Formula, Symmetry, Functional, Remark, net moment m per formula unit [μB]
ReFeB, Pnma, r2SCAN, -, 0.00
Gd6SiS7, R3, r2SCAN, -, 0.00
Na2PbCdO4, C2/m, r2SCAN, -, 0.00
VGeO4, Cmmm, HSE06, other calculations of this phase find no net moment, 1.00
CaTeO3 (calcium tellurite), P6_3mc, r2SCAN, -, 0.00
NiFe2TcO6, R3, r²SCAN+U, -, 5.0
W2Te3O15, P2/c, r2SCAN, -, 0.00
CsGdS2, R-3m, r2SCAN, other calculations of this phase find no net moment, 7.0
Bi2NiTiO6, R3, r²SCAN+U, -, 0.00
Sr3TiMo2O9, C2, r²SCAN+U, -, 0.00
FeNiPt2, P-1, HSE06, another spin order may be lower, 5.36
RaCuSi2O6, I4/mmm, r2SCAN, -, 0.00
Ta2CrMn2Fe, C2/m, rVV10, another spin order may be lower, 3.24
SrMg2Fe2Cu2P4, I4mm, PBEsol, -, 0.00
SbCN3, R-3c, PBE0, -, 0.00
TaSb2, C2/m, r2SCAN, -, 0.00
H7P3O5Cl2, P1, r²SCAN+D4, -, 0.00
AgMg2InSe4, Cm, HSE06, -, 0.00
TaVZr2Se8, P-1, optB88-vdW, another spin order may be lower, 1.91
Hf2ZrMoO8, Amm2, LDA, another spin order may be lower, 2.00
BaSr4O5, R-3m, r2SCAN, -, 0.00
V3Fe5Zn2, Cm, r2SCAN, the magnetic order is undecided, 7.72
TaFe4Zn, F-43m, r2SCAN, -, 7.20
β-NiMn, -, r²SCAN+SOC, -, 4.82